wurtzite BeS [No. 186] by DFT (r2SCAN) => phonon entropy at 50 K 0.6 J/(mol K), phonon entropy at 100 K 4.6 J/(mol K), phonon entropy at 200 K 17.2 J/(mol K), phonon entropy at 298 K 29.8 J/(mol K), phonon entropy at 600 K 58.8 J/(mol K), phonon entropy at 1000 K 83.0 J/(mol K); vs expt.: BeS (cubic, F-43m): standard entropy 34 J/(mol K)
NaCl·2H$_{2}$O [No. 14] by r²SCAN+rVV10 => phonon entropy at 50 K 14.4 J/(mol K), phonon entropy at 100 K 45.6 J/(mol K), phonon entropy at 200 K 104.0 J/(mol K), phonon entropy at 298 K 148.8 J/(mol K), phonon entropy at 600 K 244.0 J/(mol K), phonon entropy at 1000 K 322.4 J/(mol K)
ScWN3 [R3c] by DFT (r2SCAN) => phonon entropy at 50 K 5.5 J/(mol K), phonon entropy at 100 K 21.0 J/(mol K), phonon entropy at 200 K 57.5 J/(mol K), phonon entropy at 298 K 90.0 J/(mol K), phonon entropy at 600 K 162.5 J/(mol K), phonon entropy at 1000 K 222.5 J/(mol K)
Al$_{4}$BaO$_{7}$ [No. 31] by DFT (r2SCAN) => phonon entropy at 50 K 20 J/(mol K), phonon entropy at 100 K 59 J/(mol K), phonon entropy at 200 K 139 J/(mol K), phonon entropy at 298 K 209 J/(mol K), phonon entropy at 600 K 374 J/(mol K), phonon entropy at 1000 K 516 J/(mol K)
As$_{2}$SeS$_{2}$ [No. 14] by r²SCAN+rVV10 => phonon entropy at 50 K 26.0 J/(mol K), phonon entropy at 100 K 65.5 J/(mol K), phonon entropy at 200 K 128.5 J/(mol K), phonon entropy at 298 K 172.5 J/(mol K), phonon entropy at 600 K 255.5 J/(mol K), phonon entropy at 1000 K 318.5 J/(mol K)
Dy$_{2}$O$_{2}$CN$_{2}$ [No. 164] by DFT (r2SCAN) => phonon entropy at 50 K 9.8 J/(mol K), phonon entropy at 100 K 36.4 J/(mol K), phonon entropy at 200 K 92.4 J/(mol K), phonon entropy at 298 K 137.9 J/(mol K), phonon entropy at 600 K 237.3 J/(mol K), phonon entropy at 1000 K 318.5 J/(mol K)
NiCaF$_{6}$ [No. 148] by r²SCAN+U => phonon entropy at 50 K 21.6 J/(mol K), phonon entropy at 100 K 57.6 J/(mol K), phonon entropy at 200 K 128.0 J/(mol K), phonon entropy at 298 K 186.4 J/(mol K), phonon entropy at 600 K 308.8 J/(mol K), phonon entropy at 1000 K 406.4 J/(mol K)
V$_{4}$Zr$_{9}$S [No. 63] by DFT (r2SCAN) => phonon entropy at 50 K 53 J/(mol K), phonon entropy at 100 K 175 J/(mol K), phonon entropy at 200 K 370 J/(mol K), phonon entropy at 298 K 500 J/(mol K), phonon entropy at 600 K 738 J/(mol K), phonon entropy at 1000 K 914 J/(mol K)
orthorhombic CrLuO$_{3}$ by r²SCAN+U => phonon entropy at 50 K 6.0 J/(mol K), phonon entropy at 100 K 22.0 J/(mol K), phonon entropy at 200 K 58.5 J/(mol K), phonon entropy at 298 K 92.0 J/(mol K), phonon entropy at 600 K 166.5 J/(mol K), phonon entropy at 1000 K 227.0 J/(mol K)
Zn$_{2}$AgBO$_{4}$ [No. 121] by DFT (r2SCAN) => phonon entropy at 50 K 16.0 J/(mol K), phonon entropy at 100 K 50.4 J/(mol K), phonon entropy at 200 K 112.0 J/(mol K), phonon entropy at 298 K 164.0 J/(mol K), phonon entropy at 600 K 277.6 J/(mol K), phonon entropy at 1000 K 372.8 J/(mol K)
Ba2Co(OH)6 [P21/c] by r²SCAN+U => phonon entropy at 50 K 27 J/(mol K), phonon entropy at 100 K 84 J/(mol K), phonon entropy at 200 K 194 J/(mol K), phonon entropy at 298 K 282 J/(mol K), phonon entropy at 600 K 472 J/(mol K), phonon entropy at 1000 K 630 J/(mol K)
W$_{3}$Ta [No. 71] by DFT (r2SCAN) => phonon entropy at 50 K 8.4 J/(mol K), phonon entropy at 100 K 38.8 J/(mol K), phonon entropy at 200 K 93.2 J/(mol K), phonon entropy at 298 K 130.0 J/(mol K), phonon entropy at 600 K 198.0 J/(mol K), phonon entropy at 1000 K 248.4 J/(mol K)
MgSn4Te5 [R-3m] by r²SCAN+rVV10 => phonon entropy at 50 K 95 J/(mol K), phonon entropy at 100 K 226 J/(mol K), phonon entropy at 200 K 386 J/(mol K), phonon entropy at 298 K 483 J/(mol K), phonon entropy at 600 K 656 J/(mol K), phonon entropy at 1000 K 783 J/(mol K)
Mo$_{3}$Lu$_{2}$O$_{12}$ [No. 15] by DFT (r2SCAN) => phonon entropy at 50 K 29 J/(mol K), phonon entropy at 100 K 97 J/(mol K), phonon entropy at 200 K 235 J/(mol K), phonon entropy at 298 K 348 J/(mol K), phonon entropy at 600 K 595 J/(mol K), phonon entropy at 1000 K 799 J/(mol K)
ZnCaGe$_{2}$O$_{6}$ [No. 15] by DFT (r2SCAN) => phonon entropy at 50 K 13 J/(mol K), phonon entropy at 100 K 50 J/(mol K), phonon entropy at 200 K 129 J/(mol K), phonon entropy at 298 K 195 J/(mol K), phonon entropy at 600 K 342 J/(mol K), phonon entropy at 1000 K 462 J/(mol K)
ordered Mg$_{0.25}$Zn$_{0.75}$O [No. 31] by DFT (r2SCAN) => phonon entropy at 50 K 2.8 J/(mol K), phonon entropy at 100 K 10.4 J/(mol K), phonon entropy at 200 K 26.4 J/(mol K), phonon entropy at 298 K 40.4 J/(mol K), phonon entropy at 600 K 70.8 J/(mol K), phonon entropy at 1000 K 95.2 J/(mol K)
Fe2BP3O12 [P63/m] by r²SCAN+U => phonon entropy at 50 K 14 J/(mol K), phonon entropy at 100 K 61 J/(mol K), phonon entropy at 200 K 167 J/(mol K), phonon entropy at 298 K 265 J/(mol K), phonon entropy at 600 K 497 J/(mol K), phonon entropy at 1000 K 700 J/(mol K)
SnBiLaO$_{6}$ [No. 163] by DFT (r2SCAN) => phonon entropy at 50 K 18.9 J/(mol K), phonon entropy at 100 K 57.6 J/(mol K), phonon entropy at 200 K 134.1 J/(mol K), phonon entropy at 298 K 198.0 J/(mol K), phonon entropy at 600 K 335.7 J/(mol K), phonon entropy at 1000 K 446.4 J/(mol K)
wurtzite ZnTe by r²SCAN+rVV10 => phonon entropy at 50 K 13.2 J/(mol K), phonon entropy at 100 K 33.2 J/(mol K), phonon entropy at 200 K 62.4 J/(mol K), phonon entropy at 298 K 81.4 J/(mol K), phonon entropy at 600 K 115.4 J/(mol K), phonon entropy at 1000 K 140.8 J/(mol K); vs expt.: ZnTe (F-43m): standard entropy 78.2 J/(mol K) (298 K)
SnCaSr$_{2}$Se$_{4}$ [No. 10] by r²SCAN+rVV10 => phonon entropy at 50 K 45.6 J/(mol K), phonon entropy at 100 K 131.2 J/(mol K), phonon entropy at 200 K 252.0 J/(mol K), phonon entropy at 298 K 328.0 J/(mol K), phonon entropy at 600 K 464.8 J/(mol K), phonon entropy at 1000 K 566.4 J/(mol K)
thiospinel Co$_{2}$NiS$_{4}$ by DFT (r2SCAN) => phonon entropy at 50 K 6.3 J/(mol K), phonon entropy at 100 K 32.2 J/(mol K), phonon entropy at 200 K 100.8 J/(mol K), phonon entropy at 298 K 156.8 J/(mol K), phonon entropy at 600 K 269.5 J/(mol K), phonon entropy at 1000 K 357.0 J/(mol K)
CuC$_{4}$ONH$_{7}$Cl [No. 12] by r²SCAN+rVV10 => phonon entropy at 50 K 28 J/(mol K), phonon entropy at 100 K 70 J/(mol K), phonon entropy at 200 K 141 J/(mol K), phonon entropy at 298 K 198 J/(mol K), phonon entropy at 600 K 334 J/(mol K), phonon entropy at 1000 K 470 J/(mol K)
CdMg$_{2}$Se$_{3}$ [No. 9] by r²SCAN+rVV10 => phonon entropy at 50 K 33.0 J/(mol K), phonon entropy at 100 K 82.2 J/(mol K), phonon entropy at 200 K 160.8 J/(mol K), phonon entropy at 298 K 214.2 J/(mol K), phonon entropy at 600 K 315.0 J/(mol K), phonon entropy at 1000 K 390.6 J/(mol K)
PbSb2O6-type CaSb$_{2}$O$_{6}$ by DFT (r2SCAN) => phonon entropy at 50 K 9.0 J/(mol K), phonon entropy at 100 K 36.9 J/(mol K), phonon entropy at 200 K 100.8 J/(mol K), phonon entropy at 298 K 158.4 J/(mol K), phonon entropy at 600 K 289.8 J/(mol K), phonon entropy at 1000 K 398.7 J/(mol K)
ZrGe [Pnma] by DFT (r2SCAN) => phonon entropy at 50 K 4.0 J/(mol K), phonon entropy at 100 K 18.0 J/(mol K), phonon entropy at 200 K 43.8 J/(mol K), phonon entropy at 298 K 62.0 J/(mol K), phonon entropy at 600 K 95.6 J/(mol K), phonon entropy at 1000 K 120.8 J/(mol K)
GaCoGe [No. 129] by DFT (r2SCAN) => phonon entropy at 50 K 6.0 J/(mol K), phonon entropy at 100 K 26.7 J/(mol K), phonon entropy at 200 K 65.4 J/(mol K), phonon entropy at 298 K 92.4 J/(mol K), phonon entropy at 600 K 142.8 J/(mol K), phonon entropy at 1000 K 180.6 J/(mol K)
CoGdSi [No. 129] by DFT (r2SCAN) => phonon entropy at 50 K 7.8 J/(mol K), phonon entropy at 100 K 27.0 J/(mol K), phonon entropy at 200 K 61.8 J/(mol K), phonon entropy at 298 K 87.3 J/(mol K), phonon entropy at 600 K 136.8 J/(mol K), phonon entropy at 1000 K 174.3 J/(mol K)
HfSnO3 [R-3] by r²SCAN+rVV10 => phonon entropy at 50 K 13.0 J/(mol K), phonon entropy at 100 K 36.5 J/(mol K), phonon entropy at 200 K 81.5 J/(mol K), phonon entropy at 298 K 118.0 J/(mol K), phonon entropy at 600 K 195.0 J/(mol K), phonon entropy at 1000 K 256.5 J/(mol K)
MnBi$_{2}$F$_{12}$ [No. 1] by r²SCAN+U => phonon entropy at 50 K 46 J/(mol K), phonon entropy at 100 K 126 J/(mol K), phonon entropy at 200 K 274 J/(mol K), phonon entropy at 298 K 390 J/(mol K), phonon entropy at 600 K 626 J/(mol K), phonon entropy at 1000 K 810 J/(mol K)
CsEuAsS3 [P21/c] by r²SCAN+rVV10 => phonon entropy at 50 K 44.4 J/(mol K), phonon entropy at 100 K 101.4 J/(mol K), phonon entropy at 200 K 183.0 J/(mol K), phonon entropy at 298 K 237.6 J/(mol K), phonon entropy at 600 K 338.4 J/(mol K), phonon entropy at 1000 K 414.0 J/(mol K)
Sr7H12Br2 [P-6] by DFT (r2SCAN) => phonon entropy at 50 K 50 J/(mol K), phonon entropy at 100 K 151 J/(mol K), phonon entropy at 200 K 298 J/(mol K), phonon entropy at 298 K 412 J/(mol K), phonon entropy at 600 K 680 J/(mol K), phonon entropy at 1000 K 920 J/(mol K)
Sr2Sb2O5 [Pnma] by DFT (r2SCAN) => phonon entropy at 50 K 25.2 J/(mol K), phonon entropy at 100 K 77.4 J/(mol K), phonon entropy at 200 K 169.2 J/(mol K), phonon entropy at 298 K 239.4 J/(mol K), phonon entropy at 600 K 380.7 J/(mol K), phonon entropy at 1000 K 491.4 J/(mol K)